Ta3Al5 (P4/mmm, No. 123)
functional: PET-OMat-S (machine-learned potential)
cell volume V: 131.8 Å³
number of atoms in the cell: 8

silicon ditelluride (I-42d, No. 122)
functional: hybrid DFT (HSE06)
cell volume V (Z = 4): 415.1 Å³

Bi2STeF2 (P3m1)
functional: optPBE-vdW
cell volume V: 150.4 Å³
number of atoms in the cell: 6

VRh4Zn4Ga (Amm2, No. 38)
functional: DFT (r2SCAN)
cell volume V: 269.6 Å³
number of formula units Z: 2

BaRhAs (P2_13, No. 198)
functional: r2SCAN+rVV10
cell volume V (Z = 4): 295.2 Å³

TaNb2Se6H3 (Cm, No. 8)
functional: DFT (LDA)
cell volume V (Z = 2): 385.8 Å³

MgLa2VO6 (R-3, No. 148)
functional: DFT (PBEsol)
cell volume V (hexagonal axes): 350.3 Å³
number of atoms in the cell: 30

tellurium (P3_121, No. 152)
functional: optB88-vdW
cell volume V (3 atoms): 104.1 Å³
volume per atom: 34.70 Å³